formula & space group & functional & remark & result \\
\hline
Ca₃CuAg & P2₁/m & r²SCAN+rVV10 & - & volume 27.4 Å³ per atom \\
KHfTe₂ & R3m & DFT-PBEsol & - & formation energy -0.88 eV per atom \\
Tl₆TeO₁₂ & R3̄ & r²SCAN + SOC & The undoped crystal's own electrons and holes change the coefficient by 10 μV/K or more up to 10²⁰ per cm³ at 300 K, up to 10²¹ at 600 K and up to 10²¹ at 900 K, and the second set's often at heavier doping and lower temperature too. Those values, of which some even have their sign reversed, hang on the gap, and on giving electrons and holes the same relaxation time. r2SCAN usually makes a gap too narrow. HSE06 gives these bands a gap of 0.81 eV; The holes are so heavy that they may hop rather than move in bands, which the calculation assumes & undoped conductivity over relaxation time (300 K) 0.80 ×10¹⁸ per Ω m s; undoped conductivity over relaxation time (600 K) 3.7 ×10¹⁸ per Ω m s; undoped conductivity over relaxation time (900 K) 7.6 ×10¹⁸ per Ω m s \\
Nd₂Zn₅Pb & Cmcm & DFT-r2SCAN & - & states at the Fermi level 0.39 per eV per atom \\